DFT results

Q: What does r2SCAN+rVV10 give for Mo₃WTe₆Se₂ (P3m1)?
A: The E_above_hull is 44 meV atom⁻¹, the cohesive energy (E_coh) is 4.24 eV per atom, the calculated density is 7.94 g/cc and the SOC-corrected formation energy is -0.327 eV per atom.

Task: estimate the DFT-HSE06 result for BaSiF6 (R-3m).
Answer: theoretical smallest valence-to-conduction band separation at the same k-point 10.07 eV and theoretical band gap including spin-orbit coupling 9.84 eV

Task: estimate the DFT-r2SCAN result for Sr2Au7Ga12 (P-3).
Answer: plasma energy 4.28 eV, root-mean-square Fermi velocity 6.33 ×10⁵ m/s, ρ0λ product 18.1 ×10⁻¹⁶ Ω m², lowest free-carrier plasma energy 4.00 eV, maximum Drude plasma frequency 4.79 eV and product of bulk resistivity and mean free path (ρ0λ) along the optimal axis 14.9 ×10⁻¹⁶ Ω m²

Task: estimate the HSE06, of the electrons alone, at long wavelengths result for V₆Mg₄Ca₅O₂₄ (I4₁22).
Answer: n 1.822 and Δn 0.028

Task: estimate the r2SCAN+U result for PuNaK₂Br₆ (P2₁/c).
Answer: avg. Bader charge (K) 0.87 e, avg. Bader charge (Na) 0.88 e, avg. Bader charge (Pu) 1.95 e and avg. Bader charge (Br) -0.76 e

Task: estimate the DFT-r2SCAN result for Cu2S2O7 (C2/c).
Answer: VB1–VB2 splitting 0.02 eV

Q: What does PET-OMATPES (a learned potential that was trained on r2SCAN), at its own relaxed structure and not DFT's give for IrZr (Pm-3m)?
A: The formation energy from the elements is -0.9 eV per atom.

Task: estimate the r2SCAN+DMFT at 600 K with a fixed double counting, paramagnetic result for AlMn₄Ti₃ (Im-3m) (double counting: fixed, bands: r2scan, kelvin: 600).
Answer: Eg (DMFT, paramagnetic) 0.0 eV, largest screened local moment along one axis from paramagnetic DMFT 0.68 μ_B and largest instantaneous local magnetic moment along one axis from DMFT 1.97 μ_B

Task: estimate the r2SCAN with HSE06 band edges result for O vacancy in Mg2Te2O7 (Cm) (site 4b at 0.39 0.19 0.68) (remark: further charges may be stable; From another starting structure this defect rearranged the whole cell, so a lower form exists, its energies are upper limits, and its levels may be wrong).
Answer: trap level Et − Ev (2+/0) 1.83 eV and trap depth Ec − Et (2+/0) 2.66 eV

Task: estimate the MACE-MPA-0 (machine-learned potential) result for Cu₃Ca₃As₂Sb (P-62m).
Answer: Hill shear modulus 36.02 GPa, isotropic Young's modulus in the Voigt–Reuss–Hill (VRH) scheme 90.46 GPa, elastic stiffness constant C11 95.61 GPa, elastic stiffness constant C12 35.04 GPa, elastic stiffness constant C13 44.62 GPa and elastic stiffness constant C33 122.8 GPa

Task: estimate the DFT-r2SCAN result for the (0001) surface of KSbO3 (R-3).
Answer: surface semi-local DFT ionization potential (IP) 4.16 eV and surface semi-local DFT electron affinity (EA) 0.57 eV

Task: estimate the DFT-r2SCAN result for Nb2Co3Ir3 (Pm).
Answer: 46 component of the elastic stiffness tensor in Voigt notation 0.7 GPa

Task: estimate the DFT-PBEsol result for V₃NbO₁₀ (P1).
Answer: ⟨ε∞⟩ 4.126 and static refractive index n(0) averaged over directions 2.031

Q: What does DFT-r2SCAN give for Fe₆Ge₂P (P-62m)?
A: The average volume per atom is 12 Å³ per atom.

Task: estimate the DFT-r2SCAN result for SnAlGa₂ (R-3m).
Answer: DOS at EF with SOC 0.39 per eV per atom

Task: estimate the DFT-r2SCAN result for MnAg₆F₁₂ (R-3).
Answer: net magnetization 0.1 μB per atom

Task: estimate the DFT-r2SCAN result for AlInSr₂O₅ (Cmc2₁).
Answer: bulk elastic modulus 82 GPa

Task: estimate the DFT-PBEsol result for ZnCuAgSiSe₄ (I-4) (+0.5% biaxial strain in the (100) plane) (remark: without LO-TO splitting).
Answer: top zone-centre optical mode 391 1/cm

Task: estimate the DFT-r2SCAN result for V₂AlTlO₈ (C2/m).
Answer: hole mass 18° off the ab-plane normal 1.2 m₀, hole effective mass along [010] 1.2 m₀ and hole eff. mass (18° from a) 2.8 m₀

Task: estimate the DFT-HSE06 result for Na2CaNpO4 (P2/m).
Answer: theoretical smallest valence-to-conduction band separation at the same k-point 3.13 eV

Task: estimate the DFT-r2SCAN result for Ga₂SrBa₈ (C2/m).
Answer: plasma energy 1.21 eV, root-mean-square Fermi velocity 2.02 ×10⁵ m/s, ρ0λ product 74.4 ×10⁻¹⁶ Ω m², lowest free-carrier plasma energy 0.87 eV, maximum Drude plasma frequency 1.39 eV and product of bulk resistivity and mean free path (ρ0λ) along the optimal axis 58.7 ×10⁻¹⁶ Ω m²

Q: What does DFT-PBEsol give for Hf3TiC2N2 (Cmmm)?
A: The bulk elastic modulus is 263 GPa.

Q: What does DFT-r2SCAN give for PbAuSm (P6₃/mmc)?
A: The interband contribution to ε2 at 0.5 eV is 50, the interband contribution to ε2 at 0.75 eV is 61, the interband contribution to ε2 at 1 eV is 35, the interband contribution to ε2 at 1.25 eV is 25, the interband contribution to ε2 at 1.5 eV is 26 and the interband contribution to ε2 at 2 eV is 18.

Q: What does r2SCAN+U give for MoTl₂RbF₆ (P2₁/c)?
A: The average volume per atom is 20 Å³ per atom.

Q: What does DFT-r2SCAN give for La₄O₄Te₃ (Amm2) (remark: has imaginary modes)?
A: The frequency of the most unstable phonon mode is -11 1/cm, the frequency of the highest phonon mode is 493 1/cm and the highest long-wavelength LO phonon frequency ωLO is 478 1/cm.

Task: estimate the DFT-r2SCAN result for PtCr₃N (R-3m) (remark: not the ground state; doubtful).
Answer: lattice parameter along the a axis 5.384 Å and c 6.596 Å

Task: estimate the DFT-PBEsol result for MnPSe (Pmn2₁).
Answer: minimum optical phonon frequency ω_min at the Γ point (imaginary modes negative) 158.1 1/cm

Q: What does DFT-r2SCAN give for VMo2Si2 (P4/mbm)?
A: The maximum atomic magnetic moment μ_max is 1.32 μ_B, the μ_0M_s is 0.00 T, the magnitude of the spin polarisation of the Fermi-level density of states is 0.00 % and the energy of the lowest non-ferromagnetic order relative to the ferromagnetic state is -44 meV per magnetic atom.

Task: estimate the DFT-r2SCAN result for InS (Pnnm) (at 600 K).
Answer: median velocity of phonons carrying heat along the best-conducting direction 1.6 km s⁻¹ and τ_median of heat carriers along the axis of largest κ 18 ps

Q: What does DFT-r2SCAN give for Y₃NCl₆ (P-1)?
A: The average volume per atom is 24 Å³ per atom.

Task: estimate the DFT-r2SCAN result for the (210) surface of rock-salt InP (Fm-3m).
Answer: workfunction 4.7 eV
When InP (zincblende, F-43m) is measured, the work function is 4.65 eV.

Task: estimate the DFT (LDA) result for RhPt₃ (Pm-3m).
Answer: minimum optical phonon frequency ω_min at the Γ point (imaginary modes negative) 135.8 1/cm